DFT results

With r2SCAN meta-GGA, we obtain for Nb6Mo5Ge [Immm] an EFG V_zz (Ge) of 1.26 ×10²¹ V/m², an asymmetry parameter η of the Ge EFG tensor of 0.99, an abs(C_Q) for Ge of 5.99 MHz and a maximum germanium nuclear quadrupole resonance (NQR) frequency of 0.914 MHz. With r2SCAN meta-GGA, we obtain for neodymium manganese aluminum sulfide (Nd3MnAlS7) [P63] an elastic shear modulus of 32.2 GPa, a Young's modulus E of 82.2 GPa, a Poisson ratio of 0.28, a theoretical density of 4.60 g/cc, an inverse volume compressibility of 61.1 GPa and a universal anisotropic index of 0.77. With r2SCAN meta-GGA, we obtain for rock-salt MgSe [Fm-3m] an isotropic average of the lattice thermal conductivity tensor at room temperature of 12.04 W/mK and a mean phonon thermal conductivity κ_ph at room temperature, excluding phonon-isotope scattering of 12.44 W/mK. Calculations on Co5Ru [Amm2] with r2SCAN meta-GGA yield a DOS(E_F) of 0.80 per eV per atom. Calculations on lead chromium sulfide (PbCr5S8) [C2/m] with r2SCAN meta-GGA yield an EFG V_zz (Pb) of -76.1 ×10²¹ V/m² and an asymmetry parameter η of the Pb EFG tensor of 0.32. With HSEsol, we obtain for the (110) face of Ca-Mg-In compound Ca3MgIn4 [P4/mmm] (13.1 Å thick) a computed bandgap of 0.0 eV. With r2SCAN+rVV10, we obtain for the (211) face of Nb-Mn compound NbMn2 [I4/mmm] an electron work function of 4.0 eV. With r2SCAN meta-GGA, we obtain for Ac(CN2)Br [P21/m] a r2SCAN-calculated gap in the absence of spin-orbit effects of 4.23 eV. With HSE06 hybrid DFT, we obtain for strontium titanium tin oxide (Sr2TiSnO6) [I4/m] a minimum optical phonon frequency ω_min at the Γ point (imaginary modes negative) of -32.87 1/cm. With r2SCAN meta-GGA, we obtain for lithium technetium gallium hydride (Li2TcGaH6) [Cm] an energy separation ΔE to the next valence band of 0.04 eV. Calculations on GaInO6SnSr [R3] with HSE06 hybrid DFT yield an electron band mass of 0.25 m0. With r2SCAN meta-GGA, we obtain for Na3GaF6 [P21/c] a bulk modulus divided by modulus of rigidity of 1.90, a P-wave velocity V_P of 5.19 km s⁻¹, a shear wave velocity of 2.88 km s⁻¹, a Debye sound velocity v_D of 3.21 km s⁻¹, a T_Debye of 417 K and a minimal lattice thermal conductivity (k_min) of 1.2 W/mK.